Computed values

With r²SCAN+rVV10, we obtain for the (112̄0) surface of HgZnTeSe (space group #160) a surface ionization energy of 5.5 eV.
Calculations on O vacancy in brannerite-type ZnV2O6 (space group C2/m) (site 4i at 0.31 0 0.43, in the growth that favours it most) with r²SCAN with HSE06 band edges (remark: further charges may be stable) yield a formation energy with Fermi level at valence band top (charge +2) of -3.60 eV and a formation energy with Fermi level at valence band top (charge +1) of -1.39 eV.
With r2SCAN meta-GGA, we obtain for La₂CuAlS₅ (space group #36) a shear modulus of 37.5 GPa, a Young's modulus of 96.0 GPa, a Poisson ratio of 0.28, a density of 4.60 g/cm³, a hydrostatic bulk modulus of 69.6 GPa and a universal anisotropy index of 0.45.
Calculations on MgMoRh₂ (space group #123) with r2SCAN meta-GGA yield a colour CIELAB (L*) of 83, a colour CIELAB (a*) of -3, a colour CIELAB (b*) of 2 and a colour CIELAB (C*) of 3.
With r2SCAN meta-GGA, we obtain for Pr₅Tl₃ (space group #140) a formation energy of -0.5 eV per atom.
Calculations on ZnNi2In (space group P63/mmc) with DFT-LDA (remark: doubtful: it includes the strain energy of another functional's geometry) yield a formation energy of -0.2 eV per atom.
Calculations on C7H8BNO2 (space group P212121) with r²SCAN+rVV10 yield a bulk modulus of 17 GPa.
Calculations on Ag2WTe4O12 (space group C2/c) with r2SCAN meta-GGA yield a nearest neighbours (W–O) of 1.76 Å, a nearest neighbours (Te–O) of 1.85 Å and a nearest neighbours (Ag–O) of 2.40 Å.